Computed values

* LaZrNbN3 (space group P21/m): DFT (r2SCAN) permittivity at 633 nm (ε1) 6.0, permittivity at 633 nm (ε2) 9.2
* Zr6InAl (space group Pm-3): DFT (r2SCAN) permittivity at 633 nm (ε1) -6.9, permittivity at 633 nm (ε2) 23
* ZrNbCo (space group Fddd): DFT (r2SCAN) permittivity at 633 nm (ε1) -3.9, permittivity at 633 nm (ε2) 26
* SrTl (space group Pm-3m): DFT (r2SCAN) permittivity at 633 nm (ε1) -9.6, permittivity at 633 nm (ε2) 6.0